rhombohedral chromia (space group R-3c) by MS2 → ΔHf -2.36 eV per atom [measured: formation enthalpy -1139.7 kJ/mol (298 K)]